First-principles data

Task: estimate the r2SCAN+U result for LaV(PO4)2 (C2) (at 300 K).
Answer: percentage ratio of third-order to harmonic forces under classical thermal sampling 13, percentage of the inverse lifetime of heat-carrying phonons due to four-phonon collisions 9 and percentage contribution of tunneling to thermal conductivity 11

Q: What does r2SCAN+rVV10 give for CdSe (cadmium selenide) (P6$_3$mc) (at 300 K)?
A: The percentage ratio of third-order to harmonic forces under classical thermal sampling is 25, the percentage of the inverse lifetime of heat-carrying phonons due to four-phonon collisions is 42 and the percentage contribution of tunneling to thermal conductivity is 2.

Task: estimate the r2SCAN result for the lanthanum yttrium oxide LaY$_7$O$_{12}$ (I2$_1$2$_1$2$_1$) (at 300 K).
Answer: percentage ratio of third-order to harmonic forces under classical thermal sampling 14, percentage of the inverse lifetime of heat-carrying phonons due to four-phonon collisions 2 and percentage contribution of tunneling to thermal conductivity 8

Q: What does r2SCAN give for β-Ca2SiO4 (P21/c) (at 600 K)?
A: The percentage ratio of third-order to harmonic forces under classical thermal sampling is 21, the percentage of the inverse lifetime of heat-carrying phonons due to four-phonon collisions is 21 and the percentage contribution of tunneling to thermal conductivity is 46.

Q: What does r2SCAN give for the gadolinium molybdenum nitride GdMoN$_3$ (C2/c) (at 600 K)?
A: The percentage ratio of third-order to harmonic forces under classical thermal sampling is 18, the percentage of the inverse lifetime of heat-carrying phonons due to four-phonon collisions is 12 and the percentage contribution of tunneling to thermal conductivity is 19.

Task: estimate the r2SCAN result for Ba2IrNbO6 (Fm-3m, cubic) (at 300 K).
Answer: percentage ratio of third-order to harmonic forces under classical thermal sampling 15, percentage of the inverse lifetime of heat-carrying phonons due to four-phonon collisions 4 and percentage contribution of tunneling to thermal conductivity 3

Q: What does r2SCAN+U give for Mn$_3$(BO$_3$)$_2$ (manganese orthoborate) (Pnnm) (at 600 K)?
A: The percentage ratio of third-order to harmonic forces under classical thermal sampling is 20, the percentage of the inverse lifetime of heat-carrying phonons due to four-phonon collisions is 13 and the percentage contribution of tunneling to thermal conductivity is 25.

Q: What does r2SCAN give for LaCu2O4 (C2/c) (at 600 K)?
A: The percentage ratio of third-order to harmonic forces under classical thermal sampling is 24, the percentage of the inverse lifetime of heat-carrying phonons due to four-phonon collisions is 6 and the percentage contribution of tunneling to thermal conductivity is 8.